1. orthorhombic YOI in Imm2: r²SCAN+rVV10 formation energy per atom -2.94 eV atom⁻¹
2. orthorhombic ordered Mg0.75Zn0.25Se0.5Te0.5 in Pmm2: PBEsol formation energy per atom -0.87 eV atom⁻¹
3. MgCoZn in Imma: r2SCAN formation energy per atom -0.09 eV atom⁻¹
4. orthorhombic CaNiIn2 in Cmcm: optPBE-vdW formation energy per atom -0.39 eV atom⁻¹
5. tetragonal BeZnSnPbBi4 in I-4: PBEsol formation energy per atom 0.20 eV atom⁻¹
6. orthorhombic ordered InSb0.75P0.25 in Pmm2: r²SCAN+rVV10 formation energy per atom -0.21 eV atom⁻¹
7. monoclinic Y6Ge2BiTe3 in C2/m: r²SCAN+rVV10 formation energy per atom -1.43 eV atom⁻¹
8. rhombohedral ScHfN2 in R-3m: PBEsol formation energy per atom -2.06 eV atom⁻¹
9. monoclinic LiMgBeAl2PTe4 in P2_1: r2SCAN formation energy per atom -0.74 eV atom⁻¹
10. trigonal Hf2Pd3In in P-3m1: WC (remark: doubtful: it includes the strain energy of another functional's geometry) formation energy per atom -0.69 eV atom⁻¹
11. tetragonal Sr2Sc4As3O2 in I4/mmm: r2SCAN formation energy per atom -2.06 eV atom⁻¹
12. ThCr2Si2-type BaRh2As2 in I4/mmm: SevenNet-l3i5 (machine-learned potential) formation energy per atom -0.84 eV atom⁻¹
13. monoclinic InVSbO6 in C2/c: r²SCAN+U formation energy per atom -1.99 eV atom⁻¹
14. rhombohedral ZnSb2Se in R3m: optB88-vdW formation energy per atom -0.24 eV atom⁻¹
15. tetragonal La2Ni4IrGe3 in P-4m2: r2SCAN formation energy per atom -0.58 eV atom⁻¹
16. trigonal CsSrTlCl6 in P312: PET-MAD-S 1.6+D3(BJ) (machine-learned potential) formation energy per atom -1.92 eV atom⁻¹